Computed values

## Sr2ZrPbO6 (space group Pmma)
LDA results
remark: doubtful: it includes the strain energy of another functional's geometry
energy relative to the C2/m order: 2.911 meV/atom